First-principles data

r2SCAN predicts that CaY5Au6 [No. 65] has an imaginary part of the interband dielectric function at 0.5 eV of 73, an imaginary part of the interband dielectric function at 0.75 eV of 44, an imaginary part of the interband dielectric function at 1 eV of 20, an imaginary part of the interband dielectric function at 1.25 eV of 10, an imaginary part of the interband dielectric function at 1.5 eV of 6.1 and an imaginary part of the interband dielectric function at 2 eV of 5.2.
r2SCAN predicts that Ca2CuAg [No. 11] has an imaginary part of the interband dielectric function at 0.5 eV of 37, an imaginary part of the interband dielectric function at 0.75 eV of 44, an imaginary part of the interband dielectric function at 1 eV of 25, an imaginary part of the interband dielectric function at 1.25 eV of 16, an imaginary part of the interband dielectric function at 1.5 eV of 12 and an imaginary part of the interband dielectric function at 2 eV of 11.
r2SCAN gives La4Pt2Cu5 [No. 10] an imaginary part of the interband dielectric function at 3 eV of 12 and an imaginary part of the interband dielectric function at 5 eV of 6.3.
r2SCAN gives YRu4Sn6 [No. 121] an imaginary part of the interband dielectric function at 3 eV of 18 and an imaginary part of the interband dielectric function at 5 eV of 12.
r2SCAN gives Mg17Ga12 [No. 217] an imaginary part of the interband dielectric function at 0.5 eV of 201, an imaginary part of the interband dielectric function at 0.75 eV of 135, an imaginary part of the interband dielectric function at 1 eV of 95, an imaginary part of the interband dielectric function at 1.25 eV of 64, an imaginary part of the interband dielectric function at 1.5 eV of 55 and an imaginary part of the interband dielectric function at 2 eV of 29.
r2SCAN gives Ba2PdAu3In4 [No. 115] an imaginary part of the interband dielectric function at 3 eV of 5.8 and an imaginary part of the interband dielectric function at 5 eV of 5.6.
r2SCAN+rVV10 predicts that ordered Ba0.25Sr0.75Cu [No. 156] has an imaginary part of the interband dielectric function at 3 eV of 4.8 and an imaginary part of the interband dielectric function at 5 eV of 2.2.
r2SCAN predicts that Ca4CuAu3 [No. 25] has an imaginary part of the interband dielectric function at 0.5 eV of 35, an imaginary part of the interband dielectric function at 0.75 eV of 37, an imaginary part of the interband dielectric function at 1 eV of 28, an imaginary part of the interband dielectric function at 1.25 eV of 17, an imaginary part of the interband dielectric function at 1.5 eV of 13 and an imaginary part of the interband dielectric function at 2 eV of 8.9.
r2SCAN predicts that Ru2ZnGa2 [No. 127] has an imaginary part of the interband dielectric function at 3 eV of 12 and an imaginary part of the interband dielectric function at 5 eV of 8.2.
r2SCAN gives HfRhCu4 [No. 216] an imaginary part of the interband dielectric function at 3 eV of 14 and an imaginary part of the interband dielectric function at 5 eV of 8.6.
r2SCAN gives Ti4SiPN2 [No. 187] an imaginary part of the interband dielectric function at 0.5 eV of 68, an imaginary part of the interband dielectric function at 0.75 eV of 38, an imaginary part of the interband dielectric function at 1 eV of 32, an imaginary part of the interband dielectric function at 1.25 eV of 35, an imaginary part of the interband dielectric function at 1.5 eV of 29 and an imaginary part of the interband dielectric function at 2 eV of 25.
r2SCAN predicts that CaZnGe [No. 187] has an imaginary part of the interband dielectric function at 0.5 eV of 11, an imaginary part of the interband dielectric function at 0.75 eV of 21, an imaginary part of the interband dielectric function at 1 eV of 6.6, an imaginary part of the interband dielectric function at 1.25 eV of 11, an imaginary part of the interband dielectric function at 1.5 eV of 15 and an imaginary part of the interband dielectric function at 2 eV of 22.
r2SCAN gives GdTaSi [No. 129] an imaginary part of the interband dielectric function at 0.5 eV of 15, an imaginary part of the interband dielectric function at 0.75 eV of 20, an imaginary part of the interband dielectric function at 1 eV of 18, an imaginary part of the interband dielectric function at 1.25 eV of 15, an imaginary part of the interband dielectric function at 1.5 eV of 17 and an imaginary part of the interband dielectric function at 2 eV of 19.
r2SCAN gives TiMnAu4 [No. 123] an imaginary part of the interband dielectric function at 3 eV of 15 and an imaginary part of the interband dielectric function at 5 eV of 9.9.
r2SCAN gives Zn3Al4 [No. 191] an imaginary part of the interband dielectric function at 0.5 eV of 105, an imaginary part of the interband dielectric function at 0.75 eV of 98, an imaginary part of the interband dielectric function at 1 eV of 140, an imaginary part of the interband dielectric function at 1.25 eV of 90, an imaginary part of the interband dielectric function at 1.5 eV of 54 and an imaginary part of the interband dielectric function at 2 eV of 22.
r2SCAN+rVV10 predicts that LaYRu [No. 107] has an imaginary part of the interband dielectric function at 0.5 eV of 55, an imaginary part of the interband dielectric function at 0.75 eV of 44, an imaginary part of the interband dielectric function at 1 eV of 47, an imaginary part of the interband dielectric function at 1.25 eV of 36, an imaginary part of the interband dielectric function at 1.5 eV of 28 and an imaginary part of the interband dielectric function at 2 eV of 20.